First-principles data

1. Nb5Mn4Ru in P4/mmm: PBEsol+DMFT linear specific heat coefficient γ 13.17 mJ/(mol K²)
2. AcSiBr in No. 166: r2SCAN+rVV10 formation energy relative to the convex hull 38 meV per atom, cohesive energy per atom 4.79 eV atom⁻¹, N(E_F) 0.31 per eV per atom, Sommerfeld constant without mass enhancement 2.16 mJ/(mol K²), D_calc 6.19 g/cm^3, spin-orbit-corrected formation energy per atom -1.408 eV atom⁻¹
3. LaAgAl in C2/m: r2SCAN meta-GGA formation energy relative to the convex hull 31 meV per atom, cohesive energy per atom 3.87 eV atom⁻¹, N(E_F) 0.66 per eV per atom, Sommerfeld constant without mass enhancement 4.68 mJ/(mol K²), D_calc 6.22 g/cm^3
4. PdPtBe4 in No. 22, element: Be: r2SCAN, harmonic band-edge frequency ratio f_upper/f_lower of the first phononic bandgap calculated with r2SCAN (1 if no gap exists) 1, r2SCAN ZPE 61.8 meV per atom, vibrational entropy S_vib at 298 K (r2SCAN) 120.6 J/(mol K), mean vibration frequency of beryllium atoms with the r²SCAN meta-GGA 427 cm^-1, average force constant of the Be atoms from the r2SCAN meta-GGA 102 N/m, r2SCAN rms vibrational amplitude of Be per Cartesian direction at 0 K 0.0693 Å
5. RhTe in No. 194: r2SCAN meta-GGA formation energy relative to the convex hull 54 meV per atom, cohesive energy per atom 4.20 eV atom⁻¹, N(E_F) 0.58 per eV per atom, Sommerfeld constant without mass enhancement 2.74 mJ/(mol K²), D_calc 9.58 g/cm^3, spin-orbit-corrected formation energy per atom -0.331 eV atom⁻¹
6. La2Ir4GeSb3 in P-4m2: r2SCAN meta-GGA formation energy relative to the convex hull 27 meV per atom, cohesive energy per atom 5.56 eV atom⁻¹, N(E_F) 0.58 per eV per atom, Sommerfeld constant without mass enhancement 13.7 mJ/(mol K²), D_calc 11.73 g/cm^3, spin-orbit-corrected formation energy per atom -0.756 eV atom⁻¹
7. Nb2W in No. 139: PBEsol+DMFT linear specific heat coefficient γ 7.857 mJ/(mol K²)
8. RbCo2As2 in No. 139: r2SCAN meta-GGA formation energy relative to the convex hull 0.0 meV per atom, cohesive energy per atom 3.55 eV atom⁻¹, N(E_F) 0.36 per eV per atom, Sommerfeld constant without mass enhancement 4.20 mJ/(mol K²), D_calc 5.81 g/cm^3
9. TiPd2Au in No. 123: r2SCAN meta-GGA formation energy relative to the convex hull 59 meV per atom, cohesive energy per atom 4.59 eV atom⁻¹, N(E_F) 0.52 per eV per atom, Sommerfeld constant without mass enhancement 4.92 mJ/(mol K²), D_calc 12.03 g/cm^3, spin-orbit-corrected formation energy per atom -0.519 eV atom⁻¹
10. AgAlSiS4 in No. 82: PET-OMAD-S (machine-learned potential) lowest zone-centre optic mode frequency (negative when imaginary) 66.76 cm^-1, linear CTE α_avg (300 K) 9.633 ×10⁻⁶ K⁻¹, average Grüneisen parameter at 300 K 0.692, C_p at 300 K 150.36 J/(mol K), entropy at 298.15 K 192.29 J/(mol K)
11. GaSnO(BO3) in No. 62: r2SCAN meta-GGA phonon entropy S_ph(50 K) 8.4 J/(mol K), phonon entropy S_ph(100 K) 30.8 J/(mol K), phonon entropy S_ph(200 K) 79.8 J/(mol K), phonon entropy S_ph(298 K) 121.8 J/(mol K), phonon entropy S_ph(600 K) 217.7 J/(mol K), phonon entropy S_ph(1000 K) 298.9 J/(mol K)
12. Ti6CP2 in No. 12: r2SCAN meta-GGA formation energy relative to the convex hull 22 meV per atom, cohesive energy per atom 5.75 eV atom⁻¹, N(E_F) 0.70 per eV per atom, Sommerfeld constant without mass enhancement 14.76 mJ/(mol K²), D_calc 4.73 g/cm^3